{"compound": "CoRhAsO6", "space_group": "P-31c", "method": "r2SCAN+U", "modulus of the oxygen nuclear quadrupole coupling e²Qq/h [MHz]": 5.18, "highest ν_NQR(O) [MHz]": 1.48}